First-principles data

CuNbO3F [P-1] was studied in DFT-r2SCAN, where its unit-cell volume equals 138.7 Å³ and its number of atoms in the cell equals 12.
YCl₃ [C2/m, No. 12] was studied in r2SCAN+D4, where its unit-cell volume (16 atoms) equals 492.5 Å³.
Within DFT-r2SCAN, BaMg2Hf2O7 [I4/mmm] is found to have a unit-cell volume of 303.6 Å³ and a number of formula units Z of 2.
Within rSCAN, MgScZn₂ [Fm3̄m, No. 225] is found to have a unit-cell volume (Z = 4) of 278.5 Å³.